formula; space group; theory; formation energy per atom [eV atom⁻¹]
cubic ScAgCuIn; F-43m, cubic; HSE06; -0.35